Simulation summary

## V<sub>6</sub>WMn<sub>2</sub> (C2/m)
r2SCAN results
net moment: 0.00 μB/atom

## Y<sub>10</sub>NiSi<sub>5</sub> (Fmm2)
r2SCAN results
net moment: 0.13 μB/atom

## TlSe-type thallium monosulfide
r²SCAN+rVV10 results
net moment: 0.00 μB/atom

## PaHTeBr (R3m)
r²SCAN+rVV10 results
net moment: 0.25 μB/atom

## KRuF6 (R-3m)
r2SCAN results
net moment: 0.00 μB/atom

## Ti6MnGe (Pmmn)
r2SCAN results
net moment: 0.00 μB/atom

## Sr<sub>6</sub>Ge<sub>3</sub>N<sub>4</sub> (Ccce)
PBEsol results
net moment: 0.00 μB/atom

## Nb<sub>3</sub>VMn<sub>2</sub> (P4/mmm)
r2SCAN results
net moment: 0.00 μB/atom

## NpCuPO (P4/nmm), +2.4% uniaxial strain along [001], other dimensions held
r2SCAN results
net moment: 0.79 μB/atom

## CuHg2Te3 (Imm2)
r²SCAN+rVV10 results
net moment: 0.00 μB/atom

## TaNi<sub>4</sub>Al<sub>3</sub> (R-3m)
r²SCAN+rVV10 results
net moment: 0.00 μB/atom

## Mo<sub>2</sub>SBr<sub>2</sub> (Cmcm)
r²SCAN+rVV10 results
net moment: 0.00 μB/atom

## SiB<sub>12</sub>C<sub>2</sub> (Cm)
r2SCAN results
net moment: 0.00 μB/atom

## L10 manganese aluminum
SOGGA results
net moment: 1.20 μB/atom

## CrNi<sub>3</sub>Pd (P-1)
r2SCAN results
net moment: 0.33 μB/atom

## hedenbergite (CaFeSi<sub>2</sub>O<sub>6</sub>)
PBE results
remark: in its own antiferromagnetic order
net moment: 0.00 μB/atom